| Formula | Symmetry | Theory | Result | lab value |
|---|---|---|---|---|
| AuNi$_2$Ta | I-4m2, No. 119 | DFT (r2SCAN) | formation energy relative to the convex hull 95 meV per atom; cohesive energy of the solid 5.33 eV/atom; Fermi-level density of states 0.67 per eV per atom; unrenormalised electronic heat capacity coefficient 6.36 mJ/(mol K²); ρ 14.97 g/cm³; formation energy with SOC -0.187 eV/atom | - |
| ZrTi2Fe4As4 | Pm | DFT (r2SCAN) | formation energy relative to the convex hull 65 meV per atom; cohesive energy of the solid 4.70 eV/atom; Fermi-level density of states 0.40 per eV per atom; unrenormalised electronic heat capacity coefficient 10.4 mJ/(mol K²); ρ 6.80 g/cm³ | - |
| CaPdPtGe2 | I-4m2 | DFT (r2SCAN) | formation energy relative to the convex hull 23 meV per atom; cohesive energy of the solid 4.69 eV/atom; Fermi-level density of states 0.49 per eV per atom; unrenormalised electronic heat capacity coefficient 5.80 mJ/(mol K²); ρ 8.59 g/cm³; formation energy with SOC -0.757 eV/atom | - |
| Sc2CuGa2 | C2/m | DFT (r2SCAN) | formation energy relative to the convex hull 13 meV per atom; cohesive energy of the solid 4.12 eV/atom; Fermi-level density of states 0.49 per eV per atom; unrenormalised electronic heat capacity coefficient 5.75 mJ/(mol K²); ρ 5.46 g/cm³ | - |
| RhPt3Al4 | R3 | DFT (r2SCAN) | formation energy relative to the convex hull 52 meV per atom; cohesive energy of the solid 5.68 eV/atom; Fermi-level density of states 0.46 per eV per atom; unrenormalised electronic heat capacity coefficient 8.72 mJ/(mol K²); ρ 11.53 g/cm³; formation energy with SOC -1.050 eV/atom | - |
| Ce$_2$GeIr$_4$Si$_3$ | P-4m2, No. 115 | DFT (r2SCAN) | formation energy relative to the convex hull 0.0 meV per atom; cohesive energy of the solid 6.50 eV/atom; Fermi-level density of states 0.65 per eV per atom; unrenormalised electronic heat capacity coefficient 15.4 mJ/(mol K²); ρ 11.57 g/cm³; formation energy with SOC -1.056 eV/atom | - |
| CoCrO$_6$Ru | P4$_2$nm, No. 102 | r2SCAN+U | formation energy relative to the convex hull 53 meV per atom; Fermi-level density of states 0.16 per eV per atom; unrenormalised electronic heat capacity coefficient 3.33 mJ/(mol K²); ρ 5.96 g/cm³ | - |
| Pd$_8$Sb$_2$Zn | Immm, No. 71 | DFT (r2SCAN) | formation energy relative to the convex hull 18 meV per atom; cohesive energy of the solid 4.00 eV/atom; Fermi-level density of states 0.28 per eV per atom; unrenormalised electronic heat capacity coefficient 7.2 mJ/(mol K²); ρ 10.76 g/cm³; formation energy with SOC -0.416 eV/atom | - |
| AlScSi$_2$ | I-4m2, No. 119 | DFT (r2SCAN) | formation energy relative to the convex hull 148 meV per atom; cohesive energy of the solid 4.56 eV/atom; Fermi-level density of states 0.36 per eV per atom; unrenormalised electronic heat capacity coefficient 3.44 mJ/(mol K²); ρ 3.38 g/cm³ | - |
| TiV4 | P42/mnm | DFT (r2SCAN) | formation energy relative to the convex hull 96 meV per atom; cohesive energy of the solid 4.59 eV/atom; Fermi-level density of states 1.05 per eV per atom; unrenormalised electronic heat capacity coefficient 12.35 mJ/(mol K²); ρ 5.86 g/cm³ | Ti0.2V0.8 (alloy, bcc, Im-3m): Sommerfeld coefficient 10.5 mJ/(mol K²) |
| Au$_2$CoIrLa$_5$ | Cmc2$_1$, No. 36 | DFT (r2SCAN) | formation energy relative to the convex hull 95 meV per atom; cohesive energy of the solid 4.83 eV/atom; Fermi-level density of states 0.78 per eV per atom; unrenormalised electronic heat capacity coefficient 16.47 mJ/(mol K²); ρ 8.99 g/cm³; formation energy with SOC -0.571 eV/atom | - |
| Sc2Ir5InSi2 | P4/mbm | DFT (r2SCAN) | formation energy relative to the convex hull 9 meV per atom; cohesive energy of the solid 6.44 eV/atom; Fermi-level density of states 0.26 per eV per atom; unrenormalised electronic heat capacity coefficient 6.1 mJ/(mol K²); ρ 12.91 g/cm³; formation energy with SOC -0.872 eV/atom | - |
| Se$_3$Sr$_4$ | R-3m, No. 166 | r2SCAN+rVV10 | formation energy relative to the convex hull 45 meV per atom; cohesive energy of the solid 4.27 eV/atom; Fermi-level density of states 0.20 per eV per atom; unrenormalised electronic heat capacity coefficient 3.29 mJ/(mol K²); ρ 4.06 g/cm³ | - |
| LaPd$_8$ | I4/mmm, No. 139 | DFT (r2SCAN) | formation energy relative to the convex hull 49 meV per atom; cohesive energy of the solid 4.43 eV/atom; Fermi-level density of states 0.96 per eV per atom; unrenormalised electronic heat capacity coefficient 20.43 mJ/(mol K²); ρ 11.06 g/cm³ | - |
| B$_7$FeTa$_3$ | Cmcm, No. 63 | DFT (r2SCAN) | formation energy relative to the convex hull 51 meV per atom; cohesive energy of the solid 7.15 eV/atom; Fermi-level density of states 0.22 per eV per atom; unrenormalised electronic heat capacity coefficient 5.8 mJ/(mol K²); ρ 11.4 g/cm³; formation energy with SOC -0.607 eV/atom | - |
| Nb$_6$VW$_5$ | Immm, No. 71 | DFT (r2SCAN) | formation energy relative to the convex hull 34 meV per atom; cohesive energy of the solid 6.95 eV/atom; Fermi-level density of states 0.69 per eV per atom; unrenormalised electronic heat capacity coefficient 19.6 mJ/(mol K²); ρ 12.62 g/cm³; formation energy with SOC -0.013 eV/atom | - |
| RhPb2 | I4/mcm | DFT (r2SCAN) | formation energy relative to the convex hull 13 meV per atom; cohesive energy of the solid 3.80 eV/atom; Fermi-level density of states 0.49 per eV per atom; unrenormalised electronic heat capacity coefficient 3.48 mJ/(mol K²); ρ 12.92 g/cm³; formation energy with SOC -0.079 eV/atom | - |
| AuPdSnY | F-43m, No. 216 | DFT (r2SCAN) | formation energy relative to the convex hull 83 meV per atom; cohesive energy of the solid 4.50 eV/atom; Fermi-level density of states 0.34 per eV per atom; unrenormalised electronic heat capacity coefficient 3.20 mJ/(mol K²); ρ 10.48 g/cm³; formation energy with SOC -0.778 eV/atom | - |
| AuGeOSc$_4$ | Cmcm, No. 63 | DFT (r2SCAN) | formation energy relative to the convex hull 78 meV per atom; cohesive energy of the solid 5.25 eV/atom; Fermi-level density of states 0.53 per eV per atom; unrenormalised electronic heat capacity coefficient 8.68 mJ/(mol K²); ρ 6.05 g/cm³; formation energy with SOC -1.514 eV/atom | - |
| CoPdPt2 | R3m | DFT (r2SCAN) | formation energy relative to the convex hull 41 meV per atom; cohesive energy of the solid 5.14 eV/atom; Fermi-level density of states 0.99 per eV per atom; unrenormalised electronic heat capacity coefficient 9.36 mJ/(mol K²); ρ 16.12 g/cm³; formation energy with SOC -0.083 eV/atom | - |
| Pt$_3$Sr$_2$Zn$_6$ | P-62m, No. 189 | DFT (r2SCAN) | formation energy relative to the convex hull 71 meV per atom; cohesive energy of the solid 3.24 eV/atom; Fermi-level density of states 0.34 per eV per atom; unrenormalised electronic heat capacity coefficient 8.8 mJ/(mol K²); ρ 8.85 g/cm³; formation energy with SOC -0.538 eV/atom | - |
| N$_4$PuU$_3$ | Cmmm, No. 65 | DFT (r2SCAN) | formation energy relative to the convex hull 8 meV per atom; cohesive energy of the solid 6.38 eV/atom; Fermi-level density of states 0.64 per eV per atom; unrenormalised electronic heat capacity coefficient 12.00 mJ/(mol K²); ρ 14.14 g/cm³; formation energy with SOC -1.577 eV/atom | - |
| Ni$_5$Sb$_3$Sr | Cmcm, No. 63 | DFT (r2SCAN) | formation energy relative to the convex hull 7 meV per atom; cohesive energy of the solid 4.00 eV/atom; Fermi-level density of states 0.51 per eV per atom; unrenormalised electronic heat capacity coefficient 10.89 mJ/(mol K²); ρ 7.75 g/cm³; formation energy with SOC -0.365 eV/atom | - |
| Mn$_4$NbW | P-3m1, No. 164 | DFT (r2SCAN) | formation energy relative to the convex hull 58 meV per atom; cohesive energy of the solid 4.52 eV/atom; Fermi-level density of states 0.71 per eV per atom; unrenormalised electronic heat capacity coefficient 10.08 mJ/(mol K²); ρ 9.82 g/cm³; formation energy with SOC 0.033 eV/atom | - |
| Ba$_3$Zn$_4$ | Cmcm, No. 63 | DFT (r2SCAN) | formation energy relative to the convex hull 36 meV per atom; cohesive energy of the solid 1.89 eV/atom; Fermi-level density of states 0.70 per eV per atom; unrenormalised electronic heat capacity coefficient 11.48 mJ/(mol K²); ρ 5.17 g/cm³ | - |
| Ga$_5$GeRh$_6$ | Cmmm, No. 65 | DFT (r2SCAN) | formation energy relative to the convex hull 54 meV per atom; cohesive energy of the solid 4.87 eV/atom; Fermi-level density of states 0.36 per eV per atom; unrenormalised electronic heat capacity coefficient 10.2 mJ/(mol K²); ρ 10.53 g/cm³ | - |
| CrMn$_3$Se$_6$ | R-3, No. 148 | DFT (r2SCAN) | formation energy relative to the convex hull 42 meV per atom; cohesive energy of the solid 3.60 eV/atom; Fermi-level density of states 0.36 per eV per atom; unrenormalised electronic heat capacity coefficient 8.5 mJ/(mol K²); ρ 5.44 g/cm³ | - |
| Al$_3$GaSr$_2$Zn$_4$ | P-4m2, No. 115 | DFT (r2SCAN) | formation energy relative to the convex hull 52 meV per atom; cohesive energy of the solid 2.61 eV/atom; Fermi-level density of states 0.37 per eV per atom; unrenormalised electronic heat capacity coefficient 8.7 mJ/(mol K²); ρ 4.75 g/cm³ | - |
| BiHgNa | F-43m, No. 216 | r2SCAN+rVV10 | formation energy relative to the convex hull 75 meV per atom; cohesive energy of the solid 1.67 eV/atom; Fermi-level density of states 0.11 per eV per atom; unrenormalised electronic heat capacity coefficient 0.81 mJ/(mol K²); ρ 8.14 g/cm³; formation energy with SOC -0.231 eV/atom | - |
| Ag$_3$Bi$_8$Ca$_4$ | P-4m2, No. 115 | r2SCAN+rVV10 | formation energy relative to the convex hull 85 meV per atom; cohesive energy of the solid 3.02 eV/atom; Fermi-level density of states 0.54 per eV per atom; unrenormalised electronic heat capacity coefficient 19.2 mJ/(mol K²); ρ 8.55 g/cm³; formation energy with SOC -0.455 eV/atom | - |
| Au3Zn7 | C2/m | DFT (r2SCAN) | formation energy relative to the convex hull 42 meV per atom; cohesive energy of the solid 2.21 eV/atom; Fermi-level density of states 0.23 per eV per atom; unrenormalised electronic heat capacity coefficient 5.5 mJ/(mol K²); ρ 11.59 g/cm³; formation energy with SOC -0.159 eV/atom | - |
| Ba$_2$Se$_4$Ti | I4/mmm, No. 139 | r2SCAN+rVV10 | formation energy relative to the convex hull 44 meV per atom; cohesive energy of the solid 4.81 eV/atom; Fermi-level density of states 0.06 per eV per atom; unrenormalised electronic heat capacity coefficient 0.98 mJ/(mol K²); ρ 5.29 g/cm³ | - |